Computed values

DFT-HSE06 predicts that monoclinic Li$_3$Cu$_4$FeO$_8$ in #12 has a maximum magnitude of the atomic-sphere moment μ(Fe) of 4.04 Bohr magnetons, a maximum magnitude of the atomic-sphere moment μ(Cu) of 1.05 Bohr magnetons and a maximum magnitude of the atomic-sphere moment μ(O) of 0.41 Bohr magnetons.

r2SCAN with hybrid band edges gives amorphous P0.6Ti0.4O2.3 on 4H-SiC (remark: a learned potential made the glass) a valence band offset E$_v$(4H-SiC) − E$_v$(P$_{0.6}$Ti$_{0.4}$O$_{2.3}$) of 2.124 eV.

DFT-r2SCAN predicts that monoclinic La$_2$ScHfP$_4$ in #10 has a G of 61.5 GPa, an elastic modulus of 153 GPa, a Poisson's ratio (μ) of 0.24, a density ρ of 5.76 g/cc, a bulk modulus of 97.8 GPa and a universal anisotropy index A^U of 0.65.

DFT-PBEsol predicts that cubic Ba$_2$CdH$_6$ in #225 (with the lattice vectors of Ba$_2$MgH$_6$) has a lowest q = 0 optical phonon frequency ν$_{opt}$ (minus sign if imaginary) of 104.1 cm-1, a ⟨ε$_∞$⟩ of 6.237, a mean long-wavelength refractive index of 2.497 and a n$_e$ − n$_o$ of 0.000.

DFT-PBEsol gives tetragonal Cs$_2$Li$_4$Br$_5$Cl in #121 (at 0.5 gigapascals) a lowest q = 0 optical phonon frequency ν$_{opt}$ (minus sign if imaginary) of 49.60 cm-1.

r2SCAN with HSE06 band edges gives a Fe$_\text{Zn}$ center in cubic Zn$_8$Se$_7$S in #216 (16e position (0.62, 0.62, 0.62), grown under conditions most conducive to this defect) a formation energy at the VBM for charge state +1 of -0.40 eV, a formation energy at the VBM for charge state 0 of 0.31 eV and a formation energy at the VBM for charge state -1 of 2.68 eV.

DFT-PBEsol gives monoclinic Sc$_2$MnRu$_2$Sn in #12 a mean density of states in a window of roughly ±0.4 eV centred on E$_F$ of 0.636 states/eV per atom, a spin polarization near the Fermi level of -46.90 %, a highest Γ-point phonon frequency of the simulation cell of 280.6 cm-1, a max. atomic spin moment m$_s$ of 3.008 Bohr magnetons and an energy of mixing ΔE$_{mix}$ (reference states: Sc$_2$Ru$_3$Sn and Sc$_2$Mn$_3$Sn, both in space group P$\bar{3}$m1) of -35.15 meV/atom.

DFT-r2SCAN gives Pd2InS3 in P-3m1 a band center ε_3p − E$_F$ of occupied S states of -4.16 eV.

DFT-HSE06 predicts that cubic CsNa$_4$Cu$_3$F$_{12}$ in #204 has a computed single-spin-channel band gap of 5.67 eV.

r2SCAN+rVV10 predicts that the 119Sn Mössbauer parameters of rhombohedral BaSn$_2$Bi$_2$ in #166 has a Sn Mössbauer isomer shift with respect to CaSnO$_3$ or SnO$_2$ of 2.84 mm/s, a Sn quadrupole splitting of 0.26 mm/s, an EFG V$_{zz}$ (Sn) of -3.08 ×10²¹ V/m² and a η of the EFG at Sn of 0.00.

r2SCAN+rVV10 gives a Ni(111)/HfS$_2$(0001) junction a minimum distance across the interface d$_{min}$ of 2.10 Å and an interface dipole of -0.17 eV.

DFT-r2SCAN predicts that VMo in Pm-3m has a unit cell dimension a of 3.060 Å, a density ρ of 8.511 g/cc, a ⟨d$_{NN}$⟩ of 2.650 Å and an average distance from Mo to its 8 nearest neighbors of 2.650 Å.

r2SCAN+rVV10 gives monoclinic BaSiP$_2$ in #15 a density ρ of 3.85 g/cc, an energy above the lowest-energy combination of other phases of -17 meV/atom and a crystal binding energy relative to isolated atoms of 4.43 eV per atom.

DFT-r2SCAN gives rhombohedral BaTa$_2$O$_3$(AsO$_4$)$_2$ in #166 an electron effective mass of 0.77 m0.

PET-OMat-S (machine-learned potential) predicts that tetragonal CaMn$_2$Sn$_2$ in #139 (remark: without LO-TO splitting) has a highest-frequency Γ mode without LO–TO splitting of 202 cm-1.

DFT-r2SCAN gives orthorhombic Y$_4$CdAuZn$_2$ in #25 (+0.75% (100) biaxial strain) a mean atomic volume of 23.7 Å³ per atom.

r2SCAN+SOC gives conduction-band electrons in cubic TiCoBi in #216 (remark: The undoped crystal's own electrons and holes change the coefficient by 10 μV/K or more up to 10¹⁹ per cm³ at 900 K, and the second set's often at heavier doping and lower temperature too. Those values hang on the gap, and on giving electrons and holes the same relaxation time. HSE06 gives these bands a gap of 1.10 eV) a largest ratio of power factor to scattering time at 300 K of 19 ×10¹⁰ W/(m K² s), a largest ratio of power factor to scattering time at 600 K of 49 ×10¹⁰ W/(m K² s) and a largest ratio of power factor to scattering time at 900 K of 69 ×10¹⁰ W/(m K² s).

DFT-r2SCAN gives rhombohedral La$_2$ZnRhO$_6$ in #148 an EFG V$_{zz}$ (La) of 10.9 ×10²¹ V/m², a η of the EFG at La of 0.28, a size of the La NMR quadrupolar coupling C$_Q$ of 54.5 MHz, a La NQR frequency ν$_{NQR}$ (highest line) of 11.6 MHz, an EFG V$_{zz}$ (Zn) of 1.46 ×10²¹ V/m² and a η of the EFG at Zn of 0.33.

DD-RSH-CAM predicts that a Va$_\text{O}$ center in wurtzite BeO (remark: further charges may be stable) has a double donor level (+2/+1) above E$_v$ of 5.55 eV, a double donor level (+2/+1) below E$_c$ of 6.16 eV, a donor level (+1/0) above E$_v$ of 5.72 eV, a donor level (+1/0) below E$_c$ of 5.99 eV, a transition level (0/-2) above E$_v$ of 9.96 eV and a transition level (0/-2) below E$_c$ of 1.75 eV.

DFT-r2SCAN gives triclinic FrAm(SO$_4$)$_2$ in #2 an Am spin moment magnitude (with SOC) of 5.28 Bohr magnetons and a total spin magnetization with SOC of 5.85 μB per formula unit.

r2SCAN+rVV10 predicts that monoclinic Tl$_4$O$_3$ in #11 has a hole effective mass at 17° from the c axis of 0.63 m0, a b-axis hole mass m$_h$,b of 0.84 m0 and an effective mass of holes at 17° to the bc-plane normal of 0.93 m0.

SCAN predicts that tetragonal LaYMgAl in #99 (with the lattice vectors of LaYAgAl) has a mean density of states in a window of roughly ±0.2 eV centred on E$_F$ of 0.728 states/eV per atom.

r2SCAN+U gives trigonal NaMgCrCl$_6$ in #163 a J$_s$ of 0.17 T.

DFT-r2SCAN predicts that triclinic Rb$_5$Co$_2$O$_4$ in #2 has a Co–O nearest-neighbor distance of 1.75 Å and a Rb–O nearest-neighbor distance of 2.82 Å.